First-principles data

r2SCAN gives Hf3Ir3Co3AlIn2 (Imm2) (remark: another spin order may be lower) a net magnetisation of 3.04 μB per formula unit. r2SCAN predicts that Ir4GeSi3 (Pm) has a net magnetic moment of 0.00 μB/formula unit. SCAN predicts that Mg2BePCl3 (P-3m1) has a magnetic moment of 0.00 μB/formula unit. r²SCAN+rVV10 gives Cs2RuCl6 (Fm-3m) a total magnetization per formula unit of 0.00 μB. r2SCAN predicts that Na2BaTa2O7 (I4/mmm) has a total magnetic moment of 0.00 μB per formula unit. r²SCAN+U predicts that NiAs2O4 (P42/mbc) has a net moment of 0.00 μB/formula unit. r²SCAN+rVV10 predicts that KFeO6Cl (P312) (remark: another spin order may be lower) has a total magnetic moment of 2.00 μB/formula unit. r2SCAN predicts that Ba3Ag3Zn (Cmcm) has a total magnetization per formula unit of 0.00 μB. r²SCAN+rVV10 predicts that BaGeO2(SO4) (P21) has a total spin moment per formula unit of 0.00 μB. r²SCAN+U gives Sr8Ti5Re3O24 (Pm-3m) (remark: the magnetic order is undecided) a total magnetic moment per formula unit of 2.75 μB. r2SCAN predicts that Ag4PdF5 (I4/m) has a total spin moment of 0.00 μB/formula unit. r2SCAN gives CaNiRhGe2 (I-4m2) a net magnetisation of 0.36 μB per formula unit. r²SCAN+U gives CrVO4-type vanadium(III) phosphate (Cmcm) a net moment per formula unit of 0.00 μB. r²SCAN+rVV10 gives Zn2GaAsTe2 (Pmn21) a magnetic moment per formula unit of 0.00 μB. r2SCAN predicts that Fe5Al4O2N3 (P-4m2) (remark: the magnetic order is undecided) has a total magnetic moment of 14.31 μB per formula unit. r2SCAN gives IrCo3Si2 (Pmc21) (remark: other calculations of this phase find no net moment) a magnetic moment per formula unit of 2.38 μB. r2SCAN gives NaIOF4 (I4) a total spin moment of 0.00 μB per formula unit. r2SCAN predicts that LuNi4Pb (F-43m) has a total magnetization per formula unit of 0.00 μB. r2SCAN gives Sr2Ti6O13 (C2/m) a magnetic moment of 0.00 μB per formula unit. r²SCAN+U predicts that PbMn2OF4 (Imm2) has a total spin moment per formula unit of 0.00 μB. r2SCAN predicts that CuMn4S8 (F-43m) has a net magnetic moment of 12.99 μB/formula unit. r2SCAN gives Sc2Ni2Tl (Cmmm) a magnetic moment of 0.00 μB/formula unit. r2SCAN predicts that CeRu2Ge2 (I4/mmm) has a total magnetic moment of 0.97 μB per formula unit. BLYP predicts that Co5CuAl6 (Cmmm) (remark: other calculations of this phase find no net moment) has a magnetic moment of 0.74 μB/formula unit.